Computed values

SnMgO2 [No. 99]; optB86b-vdW+U; cell volume V 70.49 Å³; number of formula units Z 1
ScPt4Si [No. 123]; PBEsol; cell volume V 103.0 Å³; number of formula units Z 1
In2Po [P-3m1]; r2SCAN+rVV10; cell volume V 95.07 Å³; number of formula units Z 1
Pt15Ag4Ge5 [No. 2]; r2SCAN; cell volume V 751.7 Å³; number of formula units Z 2; volume per atom 15.66 Å³
Al6Si5 [No. 167]; r2SCAN+D3(BJ)-ATM; cell volume V (hexagonal axes, 66 atoms) 1257 Å³
Sn3ZnSeTe3 [No. 160]; AM05; cell volume V (hexagonal axes) 892.6 Å³; number of formula units Z 3; volume per atom 37.19 Å³
GeSi6C7 [No. 160]; PBE; cell volume V (hexagonal axes, 42 atoms) 451.0 Å³
Ca2BiTaO6 [No. 123]; SevenNet-0 (machine-learned potential); cell volume V (10 atoms) 150.6 Å³; volume per atom 15.06 Å³
ordered ZrAl1.5Ga0.5 [No. 69]; PBEsol; cell volume V 839.5 Å³; number of atoms in the cell 48
MgZnO2 [No. 156]; PBE; cell volume V 49.11 Å³; number of formula units Z 1
perovskite CsCaH3; r2SCAN; cell volume V (5 atoms) 97.55 Å³
In2Se3 [No. 9]; r2SCAN+rVV10; cell volume V 581.8 Å³; number of atoms in the cell 20
MgCdZn2O4 [No. 121]; r2SCAN; cell volume V 204.3 Å³; number of formula units Z 2; volume per atom 12.77 Å³
GaS [No. 216]; PBE+D3(BJ); cell volume V 197.9 Å³; number of atoms in the cell 8
Pt2MgGa [P4/mmm]; r2SCAN; cell volume V (4 atoms) 60.58 Å³; volume per atom 15.14 Å³
Ca2AlGaTa2O10 [No. 5]; PBEsol; cell volume V 407.1 Å³; number of atoms in the cell 32
Pd3AgCu2 [No. 123]; r2SCAN; cell volume V (6 atoms) 85.17 Å³
HfNF [No. 14]; r2SCAN; cell volume V (Z = 4) 148.7 Å³; volume per atom 12.39 Å³
CsCrP2O2Se5 [No. 1]; r2SCAN+rVV10; cell volume V 272.0 Å³; number of formula units Z 1; volume per atom 24.73 Å³
Li3UN3 [No. 221]; HSE06; cell volume V 80.99 Å³; number of atoms in the cell 7; volume per atom 11.57 Å³
TaAg3Al2 [No. 194]; PET-OMAD-S (machine-learned potential); cell volume V 196.6 Å³; number of atoms in the cell 12
MgLa2 [Fmmm]; PBEsol; cell volume V 376.2 Å³; number of formula units Z 4
NbCoSn [F-43m]; r2SCAN; cell volume V (Z = 4) 208.6 Å³
Cs4CoO2Te [No. 65]; r2SCAN; cell volume V 703.5 Å³; number of formula units Z 2